* PtSnS4 (space group No. 12), free-standing 2D crystal, 2 layers thick: vdW-DF energy of cleavage 0.3 J/m2
* alpha-GeSe (space group No. 62), free-standing 2D crystal, 3 layers thick: rev-vdW-DF2 energy of cleavage 0.5 J/m2
* TiGePTe2 (space group No. 160), free-standing 2D crystal, layer number N = 1: PBE+D3(BJ) energy of cleavage 0.6 J/m2
* orthorhombic GeS (space group Pnma), sheet, 2 layers: rev-vdW-DF2 energy of cleavage 0.5 J/m2